Simulation summary

When the Y-Zn-Ga compound YZn5Ga2 (No. 71) is calculated with DFT-r2SCAN, the CIELAB lightness is 81, the a* value is 1, the b* value is -2 and the C* is 2.